Simulation summary

r2SCAN predicts that NaLiRaSnTe4 (I-4) has a cell volume V of 583.6 Å³ and a number of atoms in the cell of 16. r2SCAN predicts that Mg15TaSi16O48 (Cm) has a cell volume V of 1363 Å³ and a number of formula units Z of 2.